Calculations on K2RuOs3O12 [C2] with DFT-r2SCAN yield a states at Fermi level with spin-orbit coupling of 0.29 per eV per atom and a cohesive energy with spin-orbit coupling of 4.94 eV/atom.
With DFT-r2SCAN, we obtain for SrPtAu11 [C2/m] a states at Fermi level with spin-orbit coupling of 0.27 per eV per atom.
Calculations on La6RhPt5 [C2/m] with DFT-r2SCAN yield a states at Fermi level with spin-orbit coupling of 0.49 per eV per atom and a cohesive energy with spin-orbit coupling of 5.60 eV/atom.
With DFT-r2SCAN, we obtain for La2Au2Sn [P4/mbm] a states at Fermi level with spin-orbit coupling of 0.49 per eV per atom.
Calculations on LaAcAg2Ge2 [P-3m1] with DFT-r2SCAN yield a states at Fermi level with spin-orbit coupling of 0.11 per eV per atom.
Calculations on Ca2Pt2In3Ga [Cm] with DFT-r2SCAN yield a states at Fermi level with spin-orbit coupling of 0.39 per eV per atom.
Calculations on Y4CuTe3 [Cmmm] with r²SCAN+rVV10 yield a states at Fermi level with spin-orbit coupling of 0.71 per eV per atom.
With r²SCAN+rVV10, we obtain for Ba2BiGeS5 [Cmc21] a states at Fermi level with spin-orbit coupling of 0.10 per eV per atom.